1. Ca2CuHfSe5 (space group Cmc21): DFT (r2SCAN) zz component of the Cu electric-field-gradient tensor in its principal axis system -2.61 ×10²¹ V/m², quadrupole asymmetry parameter for copper 0.72, Cu quadrupolar coupling magnitude 13.9 MHz, highest NQR transition frequency for Cu 7.50 MHz, zz component of the Hf electric-field-gradient tensor in its principal axis system -8.24 ×10²¹ V/m², quadrupole asymmetry parameter for hafnium 0.09
2. orthorhombic Ag7 Pd5 Sr1 (space group Imm2): DFT (r2SCAN) intensity reflection coefficient at 450 nm 49 %, intensity reflection coefficient at 550 nm 54 %, intensity reflection coefficient at 633 nm 58 %, intensity reflection coefficient at 650 nm 58 %
3. β-Si3N4 (space group P6_3/m), O_i-B_Si: DFT (r2SCAN) (remark: B_Si–O_i(0) can rearrange into a lower defect; B_Si–O_i can rearrange into a lower defect) (-/0) acceptor level above the valence band 0.58 eV
4. Cs4AgAuBr2 (space group I4/mmm): r²SCAN+rVV10 shifted to the HSE06 gap refractive index at 589 nm (E ⊥ c) 2.19, nc(589 nm) 2.16
5. tetragonal Cl4 K2 Mg1 (space group I4/mmm): r²SCAN+rVV10 C11 53.6 GPa, C12 11.4 GPa, C13 15.7 GPa, C33 53.1 GPa, C44 8.0 GPa, C66 14.8 GPa
6. orthorhombic Al1 Li1 Pd3 (space group Cmcm): DFT (r2SCAN) Fermi-level DOS projected onto Pd 4d orbitals (per eV per Pd atom) 0.18, Fermi-level DOS projected onto Al 3p orbitals (per eV per Al atom) 0.35
7. hexagonal Gd2O2S (space group P-3m1): r²SCAN shifted to the HSE06 gap photon energy at which the direct absorption coefficient reaches 1 μm⁻¹ 4.62 eV, computed absorption edge offset above Eg 0.53 eV, photon energy at which the direct absorption coefficient reaches 10 μm⁻¹ 5.09 eV, direct absorption coefficient at 589 nm 0.00 per μm, ideal solar cell efficiency for a 0.5 μm thick absorber with direct absorption only 0.0 %
8. trigonal Co1 O2 S2 Sr2 Zn1 (space group P3m1): DFT (r2SCAN) K/G 2.07, longitudinal sound velocity 5.16 km/s, transverse sound velocity 2.80 km/s, average sound velocity 3.12 km/s, T_Debye 349 K, κL,min 0.85 W/m-K
9. hexagonal Hg1 Pb1 Te2 (space group P6_3mc): DFT (LDA) reciprocal of the direction-averaged inverse hole effective mass 0.378 m₀
10. monoclinic C3 Cs1 N3 Ni1 S3 (space group P2_1/c): DFT (r2SCAN) K/G 2.18, longitudinal sound velocity 3.18 km/s, transverse sound velocity 1.70 km/s, average sound velocity 1.90 km/s, T_Debye 204 K, κL,min 0.48 W/m-K
11. CuPt2VO7 (space group P-1): r²SCAN+U bulk elastic modulus 178 GPa
12. orthorhombic Hf3 Zr7 (space group Immm): DFT (r2SCAN) bare plasma frequency ωpl 3.59 eV, rms Fermi velocity ⟨v_F²⟩^(1/2) 3.24 ×10⁵ m/s, λ × ρ0 13.5 ×10⁻¹⁶ Ω m², smallest intraband plasma frequency 3.33 eV, max. plasma freq. 3.78 eV, product of bulk resistivity and mean free path (ρ0λ) along the optimal axis 11.6 ×10⁻¹⁶ Ω m²
13. cubic Bi1 La1 (space group Fm-3m), holes: r²SCAN + spin-orbit coupling (remark: The undoped crystal's own electrons and holes change the coefficient by 10 μV/K or more up to 10²⁰ per cm³ at 300 K, up to 10²⁰ at 600 K and up to 10²¹ at 900 K, and the second set's often at heavier doping and lower temperature too. Those values, of which some even have their sign reversed, hang on the overlap, and on giving electrons and holes the same relaxation time. r2SCAN can close a real gap. HSE06 gives these bands no gap) Seebeck coefficient (1e+18 cm⁻³ doping, 900 K) -17 uV/K, Seebeck coefficient (1e+19 cm⁻³ doping, 900 K) -16 uV/K, Seebeck coefficient (1e+20 cm⁻³ doping, 900 K) -9 uV/K, Seebeck coefficient (1e+21 cm⁻³ doping, 900 K) 58 uV/K
14. hexagonal Ca1 Ga9 Rh2 (space group P6/mmm): DFT (r2SCAN) (remark: metallic, and in good metals electrons carry most of the heat) K/G 2.10, longitudinal sound velocity 4.54 km/s, transverse sound velocity 2.45 km/s, average sound velocity 2.73 km/s, T_Debye 310 K, κL,min 0.76 W/m-K
15. AgIn0.75Al0.25Te2 (space group I-42d), random-alloy phase: hybrid DFT (HSE06) computed E_gap 1.21 eV
16. (010) orthorhombic K1 Na2 P1 surface (space group Pmmn), thickness t = 9.6 Å: HSE12 computed direct gap Eg,dir 1.129 eV
17. YScI6 (space group C2): r²SCAN shifted to the HSE06 gap + spin-orbit coupling photon energy at which the direct absorption coefficient reaches 1 μm⁻¹ 3.08 eV, computed absorption edge offset above Eg 0.24 eV, photon energy at which the direct absorption coefficient reaches 10 μm⁻¹ 3.27 eV, direct absorption coefficient at 589 nm 0.00 per μm, ideal solar cell efficiency for a 0.5 μm thick absorber with direct absorption only 3.5 %
18. hexagonal As1 K1 Rb2 (space group P6_3/mmc), (0001) plane strained biaxially by +0.5%: hybrid DFT (HSE06) computed direct gap Eg,dir 0.583 eV, energy relative to the unstrained structure 0.152 meV/atom, average in-plane normal stress (+ tensile, − compressive) 0.154 GPa
19. orthorhombic As1 Ca2 Cu2 Sb1 (space group Pmma): DFT-PBEsol volume 20.9 Å³ per atom
20. monoclinic K2 Ni1 O6 Rh2 (space group C2/m): r²SCAN+U shifted to the HSE06 gap computed absorption edge offset above Eg 0.03 eV, photon energy at which the direct absorption coefficient reaches 10 μm⁻¹ 1.26 eV, ideal solar cell efficiency for a 0.5 μm thick absorber with direct absorption only 31.9 %
21. trigonal Ge1 Hf3 Sn2 (space group P3m1): hybrid DFT (HSE06) lowest zone-centre optic mode frequency (negative when imaginary) 18.92 1/cm
22. trigonal Pd1 S1 Se1 (space group P3m1): r²SCAN+D3(BJ) cell parameter a 3.651 Å, lattice constant c 4.797 Å
23. rhombohedral Bi1 Sb3 Te6 (space group R-3m): r²SCAN+rVV10 Sb quadrupolar coupling magnitude 8.51 MHz, highest NQR transition frequency for Sb 2.40 MHz
24. tetragonal Cr1 Pd6 Rh1 (space group P4/mmm), (110) plane strained biaxially by -2%: PBEsol+DMFT maximum long-time d-shell magnetic moment in the paramagnetic phase 4.086 μ_B, instantaneous d-shell moment (maximum over sites) 4.219 μ_B
25. MgC2 (space group P42/mnm), Pb substituting for Mg, 1 in 16: hybrid DFT (HSE06) cell parameter a 3.984 Å, lattice constant c 5.019 Å, average distance from the dopant site to its 2 nearest neighbors 2.486 Å, ΔV/V (per-atom volumes) 4.304 %
26. (010) monoclinic Ag1 Al1 Se1 Te1 surface (space group Cc), top layer AgTe, then AlSe, from the bulk band edges: r²SCAN+rVV10 surface ionization potential 5.60 eV
27. monoclinic Bi1 K1 P2 S6 (space group P2_1), free carriers (electrons): r²SCAN + spin-orbit coupling maximum PF/τ at 300 K 5.7 ×10¹⁰ W/(m K² s), maximum PF/τ at 600 K 8.4 ×10¹⁰ W/(m K² s), maximum PF/τ at 900 K 9.0 ×10¹⁰ W/(m K² s)
28. Ba4Cd2As3P (space group Cm): DFT (r2SCAN) mixing enthalpy with respect to Ibam Ba2CdAs2 and Ibam Ba2CdP2 1.268 meV/atom
29. tetragonal Mn1 Nb1 Si1 (space group P4/nmm): DFT (r2SCAN) computed E_gap 0.00 eV
30. chalcopyrite CuAlS2 (space group I-42d): PET-OMAD-S (machine-learned potential) lowest zone-centre optic mode frequency (negative when imaginary) 78.04 1/cm
31. monoclinic Cs1 H2 Rb1 S2 (space group Pm), (100) plane strained biaxially by -0.75%: DFT-PBEsol energy relative to the unstrained structure 0.181 meV/atom, average in-plane normal stress (+ tensile, − compressive) -0.140 GPa
32. monoclinic Ge8 Ni7 (space group P2/m): DFT (r2SCAN) real part of the relative permittivity at 633 nm -2.2, ε″(633 nm) 23